Simulation summary

When Ge3N4 (I-43d) is calculated with DFT-PBEsol, the total energy with respect to the P63/m structure is 48.93 meV atom⁻¹.